tetragonal Nb₅Se₄ [I4/m, no. 87]
functional: r2SCAN
magnetization M: 0.00 μB/atom

B5N4P [I-4m2]
functional: MACE-MPA-0 (machine-learned potential)
remark: doubtful: it relaxed to a cell whose proportions differ from the given one's by over 8%
bulk modulus K: 324 GPa

SrSnSe2 [Cm]
functional: PET-OMAD-S (machine-learned potential)
formation energy: -1.26 eV atom⁻¹

PuNi4Au [F-43m]
functional: r2SCAN
Au 5d orbital occupancy per atom: 9.5
mean energy of the filled gold 5d states measured from the Fermi level: -4.85 eV

Ag2ThI8 [C2/m]
functional: r²SCAN+rVV10
E above hull: 45 meV/atom
energy of cohesion: 2.90 eV atom⁻¹
mass density: 5.18 g/cm³
energy of formation including the spin-orbit interaction: -0.679 eV atom⁻¹

Hf4Ni4Si7 [I4/mmm]
functional: r2SCAN
volume per atom: 13.9 Å^3/atom

monoclinic ordered ZnSiAs₀.₅P₁.₅ [C2, no. 5], substitutional Cr impurity at the Zn site
functional: r²SCAN with HSE06 band edges
ZPL (e⁻ capture at q = +1): 1.36 eV
reorganization energy for electron capture by the q = +1 defect: 0.12 eV
mean phonon energy Eph for capture of an electron by the +1 charge state: 39 meV
Huang–Rhys factor (lower bound) for electron capture in the +1 charge state: 3.0
classical CC-diagram barrier to nonradiative electron trapping by a defect of charge +1: 3.28 eV
Eem (radiative e⁻ capture, initial charge +1): 1.24 eV

Ba (110) coating on BeO (10−10)
functional: r²SCAN+rVV10
remark: this method failed a lab check: a work of adhesion's change between two substrates
separation work: 0.620 J m-2
work of adhesion Wad (at most 2γ_metal): 0.619 J m-2
equilibrium contact angle: 56.4 degrees